DFT results

NaNpVCl₆ (P3̄1c, trigonal)
functional: r2SCAN+U
unit cell volume: 479.2 Å³
number of atoms in the cell: 18

Kr (Fm3̄m, cubic)
functional: r2SCAN+rVV10
volume of the conventional unit cell (4 atoms): 173.1 Å³

AlGa3P3As (Cm)
functional: PBEsol
unit cell volume: 332.7 Å³
number of formula units Z: 2

Cs3VF8 (P63mc)
functional: PBE+U
conventional cell volume (24 atoms): 492.0 Å³

Sr₃Cu₄Al₂ (C2/m, monoclinic)
functional: PET-OMat-S (machine-learned potential)
unit cell volume (18 atoms): 415.3 Å³

ZnAl₂SiO₆ (P2₁/c, monoclinic)
functional: r2SCAN
unit cell volume: 382.4 Å³
number of atoms in the cell: 40
volume per atom: 9.560 Å³

Ca₂BiRhO₆ (P2₁/c, monoclinic)
functional: r2SCAN
volume of the unit cell (Z = 2): 249.8 Å³

KScO2 (R-3m)
functional: LDA
volume of the unit cell (hexagonal axes): 154.6 Å³
number of formula units Z: 3
volume per atom: 12.88 Å³

MgHgPb₂As₄ (I4̄, tetragonal)
functional: MACE-MPA-0 (machine-learned potential)
unit cell volume (16 atoms): 487.1 Å³

Ag₉InSb₂ (P6̄m2, hexagonal)
functional: PBE
unit-cell volume (Z = 1): 242.2 Å³

Ca₃YNi₈ (R3m, rhombohedral)
functional: r2SCAN
unit cell volume (hexagonal axes): 541.4 Å³
number of formula units Z: 3

Ta₂O₅ (Pmm2, orthorhombic)
functional: r2SCAN
volume of the conventional unit cell: 174.5 Å³
number of formula units Z: 2

Ba₂NiGe₂P₅ (P1̄, triclinic)
functional: r2SCAN
unit-cell volume (80 atoms): 1901 Å³
volume per atom: 23.76 Å³

Pt₃TiTeSe₇ (Cm, monoclinic)
functional: rev-vdW-DF2
volume of the conventional unit cell (24 atoms): 531.4 Å³

Pt₂Sn₃ (P6₃/mmc, hexagonal)
functional: PBEsol
unit cell volume: 213.5 Å³
number of atoms in the cell: 10

Hf₃Te₂Se (R32, rhombohedral)
functional: PET-MAD-S 1.6 (machine-learned potential)
unit cell volume (hexagonal axes, 18 atoms): 396.8 Å³
volume per atom: 22.04 Å³

ScCu₄Sb₂ (P4₂/mnm, tetragonal)
functional: r2SCAN
volume of the unit cell (Z = 2): 236.6 Å³

HfZrW₄ (F4̄3m, cubic)
functional: PET-OMat-S (machine-learned potential)
conventional cell volume: 445.9 Å³
number of formula units Z: 4
volume per atom: 18.58 Å³

TiSn₂As₄ (I4̄, tetragonal)
functional: r2SCAN+rVV10
volume of the unit cell: 369.7 Å³
number of formula units Z: 2

Ge₃C (P6₃mc, hexagonal)
functional: PBEsol
unit cell volume: 136.7 Å³
number of atoms in the cell: 8

CdBe₃S₄ (P4̄3m, cubic)
functional: HSEsol
volume of the unit cell: 132.0 Å³
number of formula units Z: 1

Y₃AlIn₂N₆ (P3m1, trigonal)
functional: SevenNet-0 (machine-learned potential)
conventional cell volume: 197.9 Å³
number of formula units Z: 1

Ag₄CuAu₃Bi₄ (I4̄2m, tetragonal)
functional: HISS
conventional cell volume: 528.2 Å³
number of atoms in the cell: 24
volume per atom: 22.01 Å³

Zr2CN (Pmma)
functional: BEEF-vdW
unit cell volume (Z = 2): 101.1 Å³